When a vertical PtTeSe/MoSSe heterostructure of monolayers is calculated with r²SCAN+rVV10, the Eb is 16.28 meV/Å^2, the vertical distance between the layers is 3.461 Å and the interfacial dipole step ΔV is 0.124 eV.
When Zr2ZnAl2 in #12 is calculated with r²SCAN, the Vzz at the Zn nucleus is 3.29 ×10²¹ V/m², the asymmetry parameter of the electric field gradient at Zn is 0.40, the unsigned quadrupole coupling constant (QCC) of Zn is 9.70 MHz and the frequency of the uppermost Zn NQR line is 2.83 MHz.
When PtSnO4 in #12 is calculated with r²SCAN+rVV10, the computed minimum vertical band gap in the presence of SOC is 2.40 eV.
When MoCo2CuAl4 in #166 is calculated with LDA, the volume per atom is 12.3 Å³ per atom.